Task: estimate the r2SCAN meta-GGA result for PdAg2Al6 in Immm.
Answer: unscreened Drude plasma frequency ħω_p 7.87 eV, minimum principal-axis bare plasma energy ħω_p,min 7.72 eV, lowest plasmon energy ħω_pl 15.17 eV, localized surface plasmon resonance quality factor −ε1/ε2 at 633 nm 1.4, fraction of incident sunlight absorbed by an opaque specimen 26 % and visible light transmittance of a 10 nm film 54 %

Task: estimate the r2SCAN meta-GGA result for Cu3Al4PaO12 in Im-3.
Answer: calculated Eg^SOC 0.00 eV

Task: estimate the r2SCAN meta-GGA result for Co2NiGe in P4/mmm.
Answer: cell volume per atom 11 A^3/atom

Q: What does r2SCAN meta-GGA give for GaIrSe3 in Pnma?
A: The mean net atomic charge of Ga from Bader analysis is 1.03 e, the mean net atomic charge of Ir from Bader analysis is 0.29 e and the mean net atomic charge of Se from Bader analysis is -0.44 e.

Task: estimate the r2SCAN meta-GGA result for RhPb2 in I4/mcm.
Answer: minimum optical phonon frequency ω_min at the Γ point (imaginary modes negative) 63.86 cm^-1

Task: estimate the r2SCAN meta-GGA result for Ni7AlAs2Te2 in I4/mmm.
Answer: calculated Eg^SOC 0.00 eV

Q: What does r2SCAN meta-GGA give for MgPdAu in P63/mmc?
A: The average Bader volume of Mg is 5.4 Å^3, the average Bader volume of Pd is 19.2 Å^3 and the average Bader volume of Au is 24.7 Å^3.

Task: estimate the HSE06 hybrid DFT result for RbKMnO4 in Pnma.
Answer: calculated smallest valence-to-conduction band separation at the same k-point 1.86 eV

Q: What does r2SCAN+rVV10 with HSE06 band edges give for Vac(Al) in Al4SnSe7 in Pc (under growth conditions most conducive to the defect, on the 2a site at (0.5, 0.07, 0.0))?
A: The E_f(q = +3, EF = E_VBM) is 1.53 eV, the E_f(q = +2, EF = E_VBM) is 1.83 eV, the E_f(q = -1, EF = E_VBM) is 3.19 eV, the E_f(q = -2, EF = E_VBM) is 4.47 eV and the E_f(q = -3, EF = E_VBM) is 6.41 eV.

Q: What does r2SCAN+rVV10 with HSE06 band edges give for Fm-3m Li2S(111) on Fm-3m ThO2(111)?
A: The band offset VBM(Li2S) − VBM(ThO2) is 1.11 eV and the band offset CBM(Li2S) − CBM(ThO2) is -0.595 eV.

Task: estimate the MACE-MPA-0 (machine-learned potential) result for Sr2RhZnN in P4/mmm.
Answer: Hill shear modulus 25.08 GPa, isotropic Young's modulus in the Voigt–Reuss–Hill (VRH) scheme 63.88 GPa, elastic constant C11 79.05 GPa, elastic constant C12 7.02 GPa, elastic constant C13 32.15 GPa and elastic constant C33 165.9 GPa

Task: estimate the HSE06 hybrid DFT result for Cd(Hf) in amorphous aluminum-hafnium-oxygen (25 at.% Al, 12.5 at.% Hf and 62.5 at.% O) (averaged over sites) (remark: this method missed its lab check; a learned potential made the glass; only 2 of 6 sites gave a value).
Answer: -1 → 0 charge transition level above the valence band top, atoms fixed in the relaxed structure of charge state -1 0.06 eV and Ec − E_vert(-1→0) 5.75 eV

Task: estimate the r2SCAN+rVV10 result for Vac(C) (q = 0) in C20H24CuN18O8 in P-1 (under C-rich conditions, 2i site with fractional coordinates 0.42, 0.74, 0.35).
Answer: unrelaxed defect formation energy 8.71 eV and total magnetic moment change ΔM 0.0 Bohr magnetons

Q: What does r2SCAN meta-GGA give for NiCu3 in Imm2?
A: The bulk modulus B0 is 179 GPa.

Task: estimate the optB88-vdW result for Bi substituting for Sb in NiSnSb in R-3m (1 in 8) (remark: doubtful: it includes the strain energy of another functional's geometry).
Answer: energy of substitution 0.1 eV

Task: estimate the r2SCAN+rVV10 shifted to the HSE06 gap result for NaIn2AcBr6 in R3.
Answer: n(0) 1.95, high-frequency dielectric constant 3.79, 589 nm refractive index 2.02, optical birefringence (λ → ∞) 0.028, Δn(589 nm) 0.030 and Abbe value 17